Q: What does r2SCAN + SOC give for Rb2Sb4O11 in C2/m?
A: The valence-band spin-splitting energy is 0.00 meV, the VB spin-splitting coefficient α is 0.00 eV Å, the spin-orbit-induced spin splitting in the conduction band is 0.00 meV and the spin-splitting coefficient α for conduction electrons is 0.00 eV Å.